Simulation summary

Zr3CBi (space group Cmcm) | DFT-r2SCAN | E_hull 0.0 meV atom⁻¹ | cohesive energy 6.11 eV atom⁻¹ | N(EF) 0.45 per eV per atom | Sommerfeld constant without mass enhancement 5.35 mJ/(mol K²) | ρ_calc 8.42 g cm⁻³ | DFT+SOC formation energy -0.698 eV atom⁻¹
BaLaMg₁₇ (space group R3m, rhombohedral) | DFT-r2SCAN | E_hull 3 meV atom⁻¹ | cohesive energy 1.92 eV atom⁻¹ | N(EF) 0.48 per eV per atom | Sommerfeld constant without mass enhancement 21.7 mJ/(mol K²) | ρ_calc 2.35 g cm⁻³